Computed values

With DFT-PBEsol, we obtain for ilmenite CdSnO3 ((10-10) in-plane biaxial strain of +2.4%, no out-of-plane cell relaxation) a lowest zone-center optical phonon frequency (negative if imaginary) of 90.04 cm⁻¹.